Computed values

Ta4Pt [I4/m, #87]; r2SCAN+D3(BJ)+SOC; unit cell volume 171.2 Å³; number of formula units Z 2
CoNiSn2 [Pmma, #51]; SevenNet-0 (machine-learned potential); unit cell volume 138.8 Å³; number of formula units Z 2
Mg2CdZn2Te5 [I-4m2, #119]; r2SCAN+D4; volume of the conventional unit cell (20 atoms) 630.8 Å³
Mg4RhPd [F-43m, #216]; r2SCAN meta-GGA; unit cell volume (Z = 16) 1709 Å³; volume per atom 17.80 Å³